DFT results

We ran a search for surface states (r²SCAN+rVV10) on Be₂TeSe in Pna2₁ (remark: may differ on a face or cut of like energy) and found that its calculated energy range of the band gap covered by surface states is 0.22 eV, its calculated energy by which filled surface states extend into the bandgap is 0.00 eV and its calculated energy depth to which empty surface states extend into the bandgap is 0.22 eV.